Computed values

DFT-r2SCAN predicts that Ba₆Si₂Bi (Immm) has a ΔE_hull of 54 meV atom⁻¹, a cohesive energy (E_coh) of 3.24 eV atom⁻¹, a density of states at the Fermi level of 0.27 per eV per atom, a band-structure Sommerfeld coefficient γ_band of 5.76 mJ/(mol K²), a mass density of 4.80 g/cm3 and a formation energy with SOC of -0.583 eV atom⁻¹. DFT-r2SCAN predicts that Ca₃CuAl₃Ge₂ (P6̄2m) has a ΔE_hull of 7 meV atom⁻¹, a cohesive energy (E_coh) of 3.72 eV atom⁻¹, a density of states at the Fermi level of 0.19 per eV per atom, a band-structure Sommerfeld coefficient γ_band of 4.05 mJ/(mol K²) and a mass density of 3.74 g/cm3. DFT-r2SCAN predicts that BaSr₂Ge₄ (Immm) has a ΔE_hull of 33 meV atom⁻¹, a cohesive energy (E_coh) of 3.67 eV atom⁻¹, a density of states at the Fermi level of 0.41 per eV per atom, a band-structure Sommerfeld coefficient γ_band of 6.79 mJ/(mol K²) and a mass density of 5.04 g/cm3. DFT-r2SCAN gives La₃RuPt (Pnma) a ΔE_hull of 11 meV atom⁻¹, a cohesive energy (E_coh) of 5.44 eV atom⁻¹, a density of states at the Fermi level of 0.69 per eV per atom, a band-structure Sommerfeld coefficient γ_band of 8.15 mJ/(mol K²), a mass density of 8.80 g/cm3 and a formation energy with SOC of -0.676 eV atom⁻¹. DFT-r2SCAN gives Pr₂Re₃B₆ (C2/c) (remark: 4f levels left out) a ΔE_hull of 8 meV atom⁻¹, a density of states at the Fermi level of 0.40 per eV per atom, a band-structure Sommerfeld coefficient γ_band of 10.4 mJ/(mol K²), a mass density of 10.86 g/cm3 and a formation energy with SOC of -0.452 eV atom⁻¹. DFT-r2SCAN gives ScHf₃Si₄ (Pm) a ΔE_hull of 13 meV atom⁻¹, a cohesive energy (E_coh) of 6.07 eV atom⁻¹, a density of states at the Fermi level of 0.41 per eV per atom, a band-structure Sommerfeld coefficient γ_band of 7.68 mJ/(mol K²), a mass density of 8.40 g/cm3 and a formation energy with SOC of -0.848 eV atom⁻¹. DFT-r2SCAN gives Mn₂Rh₅ZnB₂ (P4/mbm) a ΔE_hull of 0.0 meV atom⁻¹, a cohesive energy (E_coh) of 5.29 eV atom⁻¹, a density of states at the Fermi level of 0.32 per eV per atom, a band-structure Sommerfeld coefficient γ_band of 7.5 mJ/(mol K²) and a mass density of 9.50 g/cm3. r2SCAN+rVV10 predicts that MnSnS₃ (Pnma) has a ΔE_hull of 93 meV atom⁻¹, a cohesive energy (E_coh) of 3.89 eV atom⁻¹, a density of states at the Fermi level of 0.19 per eV per atom, a band-structure Sommerfeld coefficient γ_band of 2.25 mJ/(mol K²), a mass density of 4.45 g/cm3 and a formation energy with SOC of -0.657 eV atom⁻¹. DFT-r2SCAN predicts that Mg₃Ir₅B₂ (P4/mbm) has a ΔE_hull of 12 meV atom⁻¹, a cohesive energy (E_coh) of 5.80 eV atom⁻¹, a density of states at the Fermi level of 0.29 per eV per atom, a band-structure Sommerfeld coefficient γ_band of 6.8 mJ/(mol K²), a mass density of 13.29 g/cm3 and a formation energy with SOC of -0.465 eV atom⁻¹. r2SCAN+U predicts that Fe₃Sb(PO₄)₄ (Pm) has a ΔE_hull of 76 meV atom⁻¹, a density of states at the Fermi level of 0.11 per eV per atom, a band-structure Sommerfeld coefficient γ_band of 6.2 mJ/(mol K²), a mass density of 3.84 g/cm3 and a formation energy with SOC of -2.101 eV atom⁻¹. DFT-r2SCAN predicts that ordered IrIn₀.₅Ga₀.₅ (P4/mmm) has a ΔE_hull of 34 meV atom⁻¹, a cohesive energy (E_coh) of 5.18 eV atom⁻¹, a density of states at the Fermi level of 0.28 per eV per atom, a band-structure Sommerfeld coefficient γ_band of 1.34 mJ/(mol K²), a mass density of 15.44 g/cm3 and a formation energy with SOC of -0.279 eV atom⁻¹. DFT-r2SCAN gives La8CoAu2 (C2/m) a ΔE_hull of 44 meV atom⁻¹, a cohesive energy (E_coh) of 4.23 eV atom⁻¹, a density of states at the Fermi level of 0.92 per eV per atom, a band-structure Sommerfeld coefficient γ_band of 23.9 mJ/(mol K²), a mass density of 7.79 g/cm3 and a formation energy with SOC of -0.337 eV atom⁻¹. DFT-r2SCAN predicts that Sc₅RuAl₄ (P4/mmm) has a ΔE_hull of 6 meV atom⁻¹, a cohesive energy (E_coh) of 4.62 eV atom⁻¹, a density of states at the Fermi level of 0.38 per eV per atom, a band-structure Sommerfeld coefficient γ_band of 8.9 mJ/(mol K²) and a mass density of 3.87 g/cm3. DFT-r2SCAN predicts that Y₆NiZn₅ (Cmmm) has a ΔE_hull of 12 meV atom⁻¹, a cohesive energy (E_coh) of 3.43 eV atom⁻¹, a density of states at the Fermi level of 0.72 per eV per atom, a band-structure Sommerfeld coefficient γ_band of 20.3 mJ/(mol K²) and a mass density of 5.78 g/cm3. r2SCAN+rVV10 gives Ba6Pd2Cu (C2/m) a ΔE_hull of 40 meV atom⁻¹, a cohesive energy (E_coh) of 3.18 eV atom⁻¹, a density of states at the Fermi level of 0.75 per eV per atom, a band-structure Sommerfeld coefficient γ_band of 15.93 mJ/(mol K²) and a mass density of 4.54 g/cm3. DFT-r2SCAN predicts that SrYZn₄ (P6/mmm) has a ΔE_hull of 0.0 meV atom⁻¹, a cohesive energy (E_coh) of 2.34 eV atom⁻¹, a density of states at the Fermi level of 0.52 per eV per atom, a band-structure Sommerfeld coefficient γ_band of 7.38 mJ/(mol K²) and a mass density of 5.42 g/cm3. r2SCAN+rVV10 predicts that Au₂Cl₁₃ (P1̄) has a ΔE_hull of 46 meV atom⁻¹, a cohesive energy (E_coh) of 1.94 eV atom⁻¹, a density of states at the Fermi level of 0.34 per eV per atom, a band-structure Sommerfeld coefficient γ_band of 11.9 mJ/(mol K²), a mass density of 3.68 g/cm3 and a formation energy with SOC of -0.301 eV atom⁻¹. DFT-r2SCAN predicts that RuPdGa₂ (P4/mmm) has a ΔE_hull of 27 meV atom⁻¹, a cohesive energy (E_coh) of 4.53 eV atom⁻¹, a density of states at the Fermi level of 0.33 per eV per atom, a band-structure Sommerfeld coefficient γ_band of 3.12 mJ/(mol K²) and a mass density of 10.39 g/cm3. DFT-r2SCAN gives Ba₂AgGa₃ (Fmmm) a ΔE_hull of 47 meV atom⁻¹, a cohesive energy (E_coh) of 3.04 eV atom⁻¹, a density of states at the Fermi level of 0.55 per eV per atom, a band-structure Sommerfeld coefficient γ_band of 7.80 mJ/(mol K²) and a mass density of 5.60 g/cm3. DFT-r2SCAN gives Sr₂Ni₃RhGe₄ (P4̄m2) a ΔE_hull of 51 meV atom⁻¹, a cohesive energy (E_coh) of 4.40 eV atom⁻¹, a density of states at the Fermi level of 0.49 per eV per atom, a band-structure Sommerfeld coefficient γ_band of 11.4 mJ/(mol K²) and a mass density of 7.05 g/cm3. DFT-r2SCAN gives Sc₆PdCu₂ (Immm) a ΔE_hull of 49 meV atom⁻¹, a cohesive energy (E_coh) of 4.31 eV atom⁻¹, a density of states at the Fermi level of 0.86 per eV per atom, a band-structure Sommerfeld coefficient γ_band of 18.18 mJ/(mol K²) and a mass density of 4.68 g/cm3. r2SCAN+U predicts that Li4Ni3Cr3Te2O16 (Cm) has a ΔE_hull of 19 meV atom⁻¹, a density of states at the Fermi level of 0.15 per eV per atom, a band-structure Sommerfeld coefficient γ_band of 9.8 mJ/(mol K²), a mass density of 5.12 g/cm3 and a formation energy with SOC of -1.800 eV atom⁻¹. DFT-r2SCAN gives ordered PdSn₀.₅Ge₀.₅ (Pmn2₁) a ΔE_hull of 8 meV atom⁻¹, a cohesive energy (E_coh) of 4.29 eV atom⁻¹, a density of states at the Fermi level of 0.25 per eV per atom, a band-structure Sommerfeld coefficient γ_band of 1.20 mJ/(mol K²), a mass density of 9.45 g/cm3 and a formation energy with SOC of -0.448 eV atom⁻¹. DFT-r2SCAN predicts that NiMnS₃ (R3̄) has a ΔE_hull of 75 meV atom⁻¹, a cohesive energy (E_coh) of 3.98 eV atom⁻¹, a density of states at the Fermi level of 0.05 per eV per atom, a band-structure Sommerfeld coefficient γ_band of 0.55 mJ/(mol K²) and a mass density of 4.41 g/cm3. DFT-r2SCAN predicts that CuIn₂S₄ (Fd3̄m) has a ΔE_hull of 66 meV atom⁻¹, a cohesive energy (E_coh) of 3.51 eV atom⁻¹, a density of states at the Fermi level of 0.63 per eV per atom, a band-structure Sommerfeld coefficient γ_band of 10.36 mJ/(mol K²) and a mass density of 4.81 g/cm3. DFT-r2SCAN predicts that RhPdZnIn (Pmmm) has a ΔE_hull of 30 meV atom⁻¹, a cohesive energy (E_coh) of 3.88 eV atom⁻¹, a density of states at the Fermi level of 0.22 per eV per atom, a band-structure Sommerfeld coefficient γ_band of 2.04 mJ/(mol K²) and a mass density of 10.57 g/cm3. DFT-r2SCAN predicts that MnPt₇Si₂ (I4/mmm) has a ΔE_hull of 0.0 meV atom⁻¹, a cohesive energy (E_coh) of 5.91 eV atom⁻¹, a density of states at the Fermi level of 0.37 per eV per atom, a band-structure Sommerfeld coefficient γ_band of 8.8 mJ/(mol K²), a mass density of 16.03 g/cm3 and a formation energy with SOC of -0.646 eV atom⁻¹. DFT-r2SCAN gives Zr₂Au₃Ga (Pmm2) a ΔE_hull of 54 meV atom⁻¹, a cohesive energy (E_coh) of 4.69 eV atom⁻¹, a density of states at the Fermi level of 0.54 per eV per atom, a band-structure Sommerfeld coefficient γ_band of 7.62 mJ/(mol K²), a mass density of 12.71 g/cm3 and a formation energy with SOC of -0.639 eV atom⁻¹. r2SCAN+rVV10 predicts that Mg2In2Bi (P-1) has a ΔE_hull of 129 meV atom⁻¹, a cohesive energy (E_coh) of 2.35 eV atom⁻¹, a density of states at the Fermi level of 0.40 per eV per atom, a band-structure Sommerfeld coefficient γ_band of 4.65 mJ/(mol K²), a mass density of 6.50 g/cm3 and a formation energy with SOC of -0.052 eV atom⁻¹. DFT-r2SCAN predicts that Sr₂Rh₄Ga₃Sn (P4̄m2) has a ΔE_hull of 49 meV atom⁻¹, a cohesive energy (E_coh) of 4.41 eV atom⁻¹, a density of states at the Fermi level of 0.50 per eV per atom, a band-structure Sommerfeld coefficient γ_band of 11.8 mJ/(mol K²), a mass density of 7.68 g/cm3 and a formation energy with SOC of -0.695 eV atom⁻¹. DFT-r2SCAN predicts that Ag₂AlSn (P4/mmm) has a ΔE_hull of 128 meV atom⁻¹, a cohesive energy (E_coh) of 3.06 eV atom⁻¹, a density of states at the Fermi level of 0.31 per eV per atom, a band-structure Sommerfeld coefficient γ_band of 2.88 mJ/(mol K²), a mass density of 7.79 g/cm3 and a formation energy with SOC of 0.086 eV atom⁻¹. DFT-r2SCAN predicts that BaPdGa (Pbcm) has a ΔE_hull of 83 meV atom⁻¹, a cohesive energy (E_coh) of 3.61 eV atom⁻¹, a density of states at the Fermi level of 0.39 per eV per atom, a band-structure Sommerfeld coefficient γ_band of 2.79 mJ/(mol K²) and a mass density of 7.00 g/cm3.